First-principles data

TiN/HfO2/SiO2 interface model with HfO2 and SiO2 thicknesses of 2.6 and 0.4 nm, 1 Y in its cap plane and 2 N in its oxygen plane
functional: PBEsol rigid separation
work of separation: 7.31 J/m²